{"formula": "monoclinic magnesium telluride Mg2Te3", "sg": "C2/c", "xc": "r2SCAN+rVV10", "hole mass along the b-axis [m_e]": 0.47, "effective hole mass along a direction tilted 6° from the normal to the b–c plane [m_e]": 0.75, "hole effective mass m_h* at 6° from [001] [m_e]": 2.5}
{"formula": "monoclinic thallium magnesium neptunium sulfide Tl2MgNpS4", "sg": "P2/m", "xc": "r2SCAN+rVV10", "hole effective mass m_h* at 13° from the (001) normal [m_e]": 0.35, "effective mass of holes at 13° to the a-axis [m_e]": 1.5, "hole mass along the b-axis [m_e]": 2.3}
{"formula": "tetragonal barium iridium indium germanide BaIr4In2Ge4", "sg": "I-42m", "xc": "DFT (r2SCAN)", "hole effective mass in the ab plane [m_e]": 0.50, "hole effective mass along c [m_e]": 0.24}
{"formula": "orthorhombic CrIn2O8Sb", "sg": "Cmmm", "xc": "r2SCAN+U", "hole mass along the b-axis [m_e]": 2.1, "hole effective mass along c [m_e]": 2.2, "hole effective mass along a [m_e]": 2.3}
{"formula": "tetragonal BrI4Na5", "sg": "I4/mmm", "xc": "r2SCAN+rVV10", "hole effective mass in the ab plane [m_e]": 1.6, "hole effective mass along c [m_e]": 11}
{"formula": "C13H14N2O6", "sg": "P1", "xc": "r2SCAN+rVV10", "effective mass of holes at 12° to the a-axis [m_e]": 1.5, "hole effective mass m_h* at 13° from the (001) normal [m_e]": 7.0, "hole effective mass at 15° from the b axis [m_e]": 30}
{"formula": "monoclinic cesium rubidium titanium chloride Cs2RbTiCl6", "sg": "C2/m", "xc": "r2SCAN+U+rVV10", "hole effective mass along a direction 3° from [10−1] [m_e]": 10, "hole mass along the b-axis [m_e]": 13, "hole effective mass m_h* at 22° from the (001) normal [m_e]": 36}
{"formula": "monoclinic thallium neodymium thulium selenide Tl3NdTm2Se6", "sg": "C2/m", "xc": "r2SCAN+rVV10", "m_h* (⊥ ab plane) [m_e]": 0.16, "hole effective mass along a [m_e]": 0.44, "hole mass along the b-axis [m_e]": 0.44}
{"formula": "hexagonal francium cobalt bromide FrCoBr3", "sg": "P63/mmc", "xc": "r2SCAN+U+rVV10", "hole effective mass in the ab plane [m_e]": 2.1, "hole effective mass along c [m_e]": 2.4}
{"formula": "monoclinic copper nickel chromium oxide CuNiCr2O8", "sg": "C2/m", "xc": "r2SCAN+U", "hole effective mass along c [m_e]": 1.8, "hole mass along the b-axis [m_e]": 3.9, "hole effective mass along a* [m_e]": 20}
{"formula": "orthorhombic Ca2Cu2GaLaO7", "sg": "Ima2", "xc": "DFT (r2SCAN)", "hole mass along the b-axis [m_e]": 0.36, "hole effective mass along c [m_e]": 0.63}
{"formula": "tetragonal hafnium nickel ruthenium antimonide Hf2NiRuSb2", "sg": "I-42d", "xc": "DFT (r2SCAN)", "hole effective mass in the ab plane [m_e]": 0.67, "hole effective mass along c [m_e]": 0.66}
{"formula": "triclinic C7H8ClNO6", "sg": "P-1", "xc": "r2SCAN+rVV10", "effective mass of holes at 9° to the a-axis [m_e]": 3.4, "hole effective mass m_h* at 16° from the (001) normal [m_e]": 10, "hole effective mass along a direction 22° from [110] [m_e]": 30}
{"formula": "trigonal BrCl3H2Y2", "sg": "P3m1", "xc": "r2SCAN+rVV10", "hole effective mass in the ab plane [m_e]": 2.3, "hole effective mass along c [m_e]": 3.1}
{"formula": "hexagonal strontium aluminate", "sg": "P63", "xc": "DFT (r2SCAN)", "hole effective mass in the ab plane [m_e]": 9.5, "hole effective mass along c [m_e]": 2.4}
{"formula": "trigonal AgAs2NbO8", "sg": "P-3m1", "xc": "DFT (r2SCAN)", "hole effective mass in the ab plane [m_e]": 3.7, "hole effective mass along c [m_e]": 11}
{"formula": "C15H10Cl2O2", "sg": "P-1", "xc": "r2SCAN+rVV10", "hole effective mass along a direction 12° from [101] [m_e]": 1.6, "hole effective mass along a direction 10° from [110] [m_e]": 5.1, "hole effective mass along a direction 22° from [1−10] [m_e]": 45}
{"formula": "triclinic C21H14ClFO2", "sg": "P-1", "xc": "r2SCAN+rVV10", "hole effective mass along a direction 5° from [1−10] [m_e]": 3.3, "hole effective mass along a direction 16° from [110] [m_e]": 6.2, "hole effective mass m_h* at 13° from the (001) normal [m_e]": 13}
{"formula": "orthorhombic AtGdPo", "sg": "Pmmn", "xc": "r2SCAN+rVV10", "hole effective mass along a [m_e]": 0.26, "hole mass along the b-axis [m_e]": 0.65, "hole effective mass along c [m_e]": 38}
{"formula": "monoclinic Cl2I4Tl2V", "sg": "C2/m", "xc": "r2SCAN+U+rVV10", "hole mass along the b-axis [m_e]": 0.89, "hole effective mass along a direction 25° from [101] [m_e]": 1.3, "hole effective mass along a direction 12° from [10−1] [m_e]": 2.6}
{"formula": "triclinic C12H16Br4CuN2", "sg": "P-1", "xc": "r2SCAN+rVV10", "hole effective mass along a direction 6° from [1−10] [m_e]": 20, "hole effective mass along a direction 4° from [110] [m_e]": 50}
{"formula": "orthorhombic B2Ba2Mg2O10Te", "sg": "Cmce", "xc": "DFT (r2SCAN)", "hole effective mass along a [m_e]": 2.5, "hole mass along the b-axis [m_e]": 20, "hole effective mass along c [m_e]": 45}
{"formula": "C13H11CdNO7", "sg": "P-1", "xc": "r2SCAN+rVV10", "effective mass of holes at 5° to the a-axis [m_e]": 7.2, "hole effective mass at 24° from the b axis [m_e]": 10}
{"formula": "triclinic C12H36AgBiI12N4", "sg": "P-1", "xc": "r2SCAN+rVV10", "hole effective mass along a direction 13° from [1−10] [m_e]": 0.43, "hole effective mass along a direction 17° from [110] [m_e]": 0.63, "m_h* (⊥ ab plane) [m_e]": 30}
{"formula": "rhombohedral rubidium potassium copper antimonide Rb4KCuSb2", "sg": "R-3m", "xc": "r2SCAN+rVV10", "hole effective mass in the ab plane [m_e]": 1.9, "hole effective mass along c [m_e]": 11}
{"formula": "triclinic C14H14ClNO2S", "sg": "P-1", "xc": "r2SCAN+rVV10", "hole effective mass along a direction 20° from [10−1] [m_e]": 6.0, "hole effective mass along a direction 14° from [1−11] [m_e]": 10}
{"formula": "tetragonal AlGaLi2Pt2Ti2", "sg": "P-4m2", "xc": "DFT (r2SCAN)", "hole effective mass in the ab plane [m_e]": 1.2, "hole effective mass along c [m_e]": 2.0}
{"formula": "TaS2Br", "sg": "Cmcm", "xc": "r2SCAN+rVV10", "hole effective mass along c [m_e]": 0.19, "hole mass along the b-axis [m_e]": 0.79, "hole effective mass along a [m_e]": 2.4}
{"formula": "triclinic C28H10F10", "sg": "P-1", "xc": "r2SCAN+rVV10", "hole mass along the b-axis [m_e]": 2.4, "hole effective mass m_h* at 5° from the (001) normal [m_e]": 15}
{"formula": "trigonal cesium rubidium potassium antimonide CsRbKSb", "sg": "P-3m1", "xc": "r2SCAN+rVV10", "hole effective mass in the ab plane [m_e]": 2.3, "hole effective mass along c [m_e]": 3.8}
{"formula": "trigonal strontium lanthanum fluoride Sr2LaF7", "sg": "P3m1", "xc": "DFT (r2SCAN)", "hole effective mass along c [m_e]": 2.3}
{"formula": "triclinic IrO12P3Ta", "sg": "P1", "xc": "DFT (r2SCAN)", "hole effective mass along a direction 13° from [10−1] [m_e]": 6.6, "hole effective mass at 12° from the b axis [m_e]": 8.8, "hole effective mass along a direction 8° from [1−11] [m_e]": 39}